First-principles data

| formula | symmetry | system | theory | median mean free path of heat-carrying phonons [nm] | median v_g (heat carriers) [km/s] | median relaxation time τ of the heat carriers [ps] |
|---|---|---|---|---|---|---|
| TbCuB5O10 | Ibam | at 600 K | DFT (r2SCAN) | 3.4 | 3.0 | 1.7 |
| CaMg6NiO8 | P4/mmm, tetragonal | at T = 600 K | r2SCAN+U | 40 | 5.3 | 8.2 |
| PdAl | P2_13, cubic | at T = 600 K | DFT (r2SCAN) | 26 | 2.9 | 7.3 |
| NiPtF6 | R-3, rhombohedral | at T = 300 K | r2SCAN+U | 34 | 2.8 | 12 |
| aluminum tetraoxycarbide (Al4CO4) | Cmc2_1, orthorhombic | at T = 600 K | DFT (r2SCAN) | 76 | 4.6 | 15 |
| SrPtWO6 | P312 | at 600 K | DFT (r2SCAN) | 10 | 2.2 | 4.1 |
| Cs2ThF6 | Immm, orthorhombic | at T = 300 K | DFT (r2SCAN) | 13 | 1.8 | 7.0 |
| potassium tetratitanate (K2Ti4O9) | C2/m, monoclinic | at T = 600 K | DFT (r2SCAN) | 1.5 | 2.7 | 0.83 |